DFT results

| compound | functional | remark | result |
|---|---|---|---|
| bilayer Nb3GeTe6 | r2SCAN+rVV10 | - | normal stiffness 61.7 GPa/nm; shear stiffness 16.9 GPa/nm; vertical distance between the layers' facing surface atoms 3.31 Å |
| bilayer GeP | r2SCAN+rVV10 | this method failed a lab check: normal stiffness | normal stiffness 29.5 GPa/nm |
| bilayer CrI3 | r2SCAN+rVV10 | this method failed a lab check: normal stiffness | normal stiffness 37.8 GPa/nm |
| bilayer CaHBr | r2SCAN+rVV10 | this method failed a lab check: normal stiffness | normal stiffness 34.0 GPa/nm |
| bilayer NbOCl2 | r2SCAN+rVV10 | this method failed a lab check: normal stiffness | normal stiffness 40.5 GPa/nm |